Calculated properties

1. Th2Se5 (space group Pbcn): HSE06 cell volume 682.9 Å³, number of atoms in the cell 28, volume per atom 24.39 Å³
2. RuMoN2 (space group R-3m): r2SCAN cell volume (hexagonal axes, Z = 3) 118.6 Å³, volume per atom 9.884 Å³
3. V4Cr5Al (space group P4/mmm): r2SCAN cell volume (Z = 1) 131.4 Å³, volume per atom 13.14 Å³
4. ZnGa2GeN4 (space group I-42m): r2SCAN cell volume (16 atoms) 182.3 Å³
5. Sc2AuZn (space group P4/mmm): r2SCAN cell volume (4 atoms) 75.51 Å³
6. HgZnSeTe (space group P3m1): Stillinger-Weber (force field) cell volume 112.9 Å³, number of formula units Z 1
7. InSbSe2Te (space group R3m): LDA cell volume (hexagonal axes, 15 atoms) 399.2 Å³
8. NaAcOCl2 (space group P4/nmm): r2SCAN cell volume (Z = 2) 227.8 Å³
9. CuTiNS (space group R-3m): r2SCAN cell volume (hexagonal axes) 306.6 Å³, number of formula units Z 6, volume per atom 12.77 Å³
10. Sc3Cu3SiGe2 (space group P-62m): r2SCAN cell volume (Z = 1) 142.5 Å³, volume per atom 15.84 Å³
11. Cd3Re(H2PO3)8·4H2O (space group P1): r2SCAN cell volume (64 atoms) 654.7 Å³, volume per atom 10.23 Å³
12. indium digermanate (In2Ge2O7) (space group Fd-3m): r2SCAN cell volume 923.1 Å³, number of formula units Z 8
13. TaPO5 (space group C2/c): PBEsol cell volume (Z = 4) 360.5 Å³, volume per atom 12.88 Å³
14. Y18Cu6ZrSi5S42 (space group R3): r2SCANh cell volume (hexagonal axes, Z = 3) 4389 Å³, volume per atom 20.32 Å³
15. BiSc3In2N6 (space group P3m1): HSE06 cell volume 150.2 Å³, number of atoms in the cell 12, volume per atom 12.52 Å³
16. Y4BiTe3 (space group I4/mmm): PBEsol cell volume (Z = 2) 458.2 Å³, volume per atom 28.64 Å³
17. CdCo2P2 (space group I4/mmm): MACE-MPA-0 (machine-learned potential) cell volume (10 atoms) 135.2 Å³
18. Ga5AlPAs5 (space group P3m1): PET-OMat-S (machine-learned potential) cell volume (12 atoms) 279.1 Å³
19. indium orthoniobate (InNbO4) (space group Cmmm): LDA cell volume 144.4 Å³, number of formula units Z 2
20. PbSn3O4 (space group Cm): LDA cell volume (16 atoms) 268.0 Å³
21. GeC (space group P63/mmc): LDA cell volume (4 atoms) 68.91 Å³
22. K3Na3MgCl8 (space group R-3m): r2SCAN+rVV10 cell volume (hexagonal axes) 1190 Å³, number of formula units Z 3, volume per atom 26.45 Å³
23. Ti3WO8 (space group Immm): HSE06 cell volume 253.9 Å³, number of formula units Z 2
24. Ni9Ge (space group Amm2): r2SCAN cell volume 215.0 Å³, number of formula units Z 2
25. NaLi2NbO4 (space group P2_1/m): r2SCAN cell volume (Z = 2) 204.0 Å³, volume per atom 12.75 Å³
26. NiW2O7 (space group P2_1): r2SCAN+U+rVV10 cell volume (Z = 2) 221.0 Å³, volume per atom 11.05 Å³
27. Mg2Ni3Ga (space group P-3m1): r2SCAN cell volume (Z = 1) 77.34 Å³
28. aluminium thiophosphate (AlPS4) (space group P-42c): r2SCAN+rVV10 cell volume (Z = 2) 288.1 Å³
29. ordered Sn0.25Ge0.125Si0.625 (space group Cmm2): PET-OMAD-S (machine-learned potential) cell volume 376.4 Å³, number of atoms in the cell 16
30. CSi2 (space group Imma): PET-OMAD-S (machine-learned potential) cell volume 146.8 Å³, number of formula units Z 4
31. rhombohedral elemental bismuth: PBE cell volume (hexagonal axes) 221.1 Å³, number of atoms in the cell 6
32. CaMgPd (space group Pnma): r2SCAN+rVV10 cell volume 265.1 Å³, number of formula units Z 4